First-principles data

Q: What does DFT-r2SCAN give for La₁₂Ni₆Sn (space group Im3̄, #204)?
A: The ε2^inter(3 eV) is 13 and the ε2^inter(5 eV) is 5.8.

Task: estimate the r2SCAN+U+rVV10 shifted to the HSE06 gap result for KAgMnBr₆ (space group P312, #149).
Answer: refractive index perpendicular to the c axis at 589 nm 1.90 and n (E ∥ c, λ = 589 nm) 1.49

Q: What does DFT-HSE06 give for KNaHgTe₂ (space group I4̄m2, #119)?
A: The calculated minimum direct band gap is 0.897 eV.

Q: What does r2SCAN+rVV10 give for Rb₁₁O₅I (space group C2/m, #12)?
A: The volume is 29.0 Å³/atom.

Task: estimate the r2SCAN+U result for TaVO₄ (space group C2/m, #12) (T = 300 K).
Answer: cubic anharmonic force as a percentage of the harmonic force at classical thermal displacements 15, percentage share of four-phonon interactions in the scattering of heat-conducting phonons 4 and percentage contribution of tunneling to thermal conductivity 2

Q: What does r2SCAN+rVV10 give for C₁₂H₁₀Mn₂N₄O₁₀ (space group P2₁/c, #14)?
A: The N 2p orbital occupancy per atom is 3.3, the occupied N 2p band center relative to the valence band maximum is -5.47 eV, the H 1s orbital occupancy per atom is 0.5 and the occupied H 1s band center relative to the valence band maximum is -7.65 eV.

Task: estimate the DFT-r2SCAN result for Pd₈AgBi₂ (space group C2/m, #12).
Answer: ε2^inter(0.5 eV) 109, ε2^inter(0.75 eV) 68, ε2^inter(1 eV) 46, ε2^inter(1.25 eV) 34, ε2^inter(1.5 eV) 27 and ε2^inter(2 eV) 20

Task: estimate the r2SCAN+U result for NiFeTeO₆ (space group P4₂nm, #102) (T = 600 K).
Answer: lattice thermal conductivity along the a axis 5.7 W/m·K, lattice thermal conductivity along the b axis 5.7 W/m·K and lattice thermal conductivity κl in the c direction 6.6 W/m·K

Task: estimate the r2SCAN+U result for NiCoSnF₆ (space group P312, #149).
Answer: in-plane (ab) hole effective mass 1.8 m0 and hole effective mass along the c axis 1.3 m0

Task: estimate the DFT-HSE06 result for Si_Ga in Lu₅GaS₉ (space group P1̄, #2).
Answer: trap level Et − Ev (+1/0) 2.71 eV and trap depth Ec − Et (+1/0) 0.05 eV

Q: What does DD-RSH-CAM with spin-orbit coupling give for CdGeN2 (space group Pna21)?
A: The calculated lowest direct band-to-band transition energy minus band gap in DD-RSH-CAM is 0.00 eV.

Q: What does hybrid HSE06, Reuss's bound at 300 K give for anti-Th3P4-type La₄Bi₃?
A: The KR (300 K, HSE06) is 49.8 GPa.

Task: estimate the r2SCAN+rVV10 result for P-43m Cu3VS4(100) on Pnma MoO3(100).
Answer: shortest distance across the interface 1.91 Å

Task: estimate the DFT-r2SCAN result for Sc12Co6Al (space group Im-3).
Answer: Co quadrupolar coupling magnitude 52.5 MHz, highest nuclear quadrupole resonance frequency of cobalt 10.5 MHz and principal component of the electric field gradient at the aluminum site 0.00 ×10²¹ V/m²

Task: estimate the DFT-r2SCAN result for Sc₄Zr₃O₁₂ (space group P1, #1).
Answer: bulk modulus B 193 GPa

Q: What does DFT-r2SCAN give for HoP₅ (space group P2₁/m, #11)?
A: The G-modulus is 48.0 GPa, the tensile modulus is 118 GPa, the Poisson's ratio ν is 0.23, the volumetric mass density is 4.39 g/cm^3, the incompressibility K is 69.5 GPa and the Ranganathan–Ostoja-Starzewski anisotropy index is 0.38.

Task: estimate the r2SCAN+rVV10 with HSE06 band edges result for La_Ca in CaZn₂Sb₂ (space group P3̄m1, #164) (remark: further charges may be stable).
Answer: trap level Et − Ev (+1/0) 0.50 eV and trap depth Ec − Et (+1/0) 0.01 eV

Q: What does HSEsol+SOC give for PtCuAl2 (space group Cmme)?
A: The N(E) within ~0.2 eV of EF is 0.177 states/eV per atom.

Task: estimate the DFT-r2SCAN result for LiCaNiH₆ (space group F4̄3m, #216).
Answer: net magnetization 0.00 μ_B/atom

Task: estimate the DFT-r2SCAN result for Ca₂MgSn (space group P4/mmm, #123).
Answer: E_f -0.47 eV per atom

Q: What does DFT-r2SCAN give for SrNiCuAl₅ (space group Imm2, #44)?
A: The G-modulus is 63.8 GPa, the tensile modulus is 153 GPa, the Poisson's ratio ν is 0.20, the volumetric mass density is 4.07 g/cm^3, the incompressibility K is 83.2 GPa and the Ranganathan–Ostoja-Starzewski anisotropy index is 0.10.

Task: estimate the r2SCAN+rVV10 result for Na₂PuSn₃Se₆ (space group C2/m, #12).
Answer: convex hull distance ΔE_hull 46 meV per atom, atomization energy per atom 3.69 eV per atom, volumetric mass density 5.87 g/cm^3 and formation energy with SOC -0.973 eV per atom

Q: What does DFT-r2SCAN give for Sc₂RhSn (space group P4/mmm, #123)?
A: The volume-normalised absorption cross-section of a small spherical particle in water over 400–700 nm is 14 μm²/μm³ and the volume-normalised absorption cross-section of a small spherical particle in water over 700–1350 nm is 4.1 μm²/μm³.

Q: What does DFT-r2SCAN give for KNbTe2 (space group P63/mmc)?
A: The electronic part of the relative permittivity at the r²SCAN level is 12.65.